[r²SCAN+D4] TaMoSb3S4 (P-1): cell volume = 830.5 Å³, number of formula units Z = 4
[DFT-HSE06] Mg2NbN3 (C2/c): cell volume = 292.3 Å³, number of atoms in the cell = 24
[PBE0] Ga5P2AsBi2 (C2): cell volume (20 atoms) = 496.2 Å³
[DFT-r2SCAN] Y12Mn5C15 (P-62m): cell volume (32 atoms) = 483.5 Å³, volume per atom = 15.11 Å³
[HSEsol] Cs2PdBrCl4 (P4/mmm): cell volume = 271.8 Å³, number of atoms in the cell = 8
[MACE-MPA-0 (machine-learned potential)] V3AlN (Cmcm): cell volume = 242.8 Å³, number of formula units Z = 4
[DFT-r2SCAN] YMgCu4 (F-43m): cell volume = 368.4 Å³, number of atoms in the cell = 24
[r²SCAN+rVV10] NaCuFe2S4 (Cm): cell volume (Z = 2) = 341.1 Å³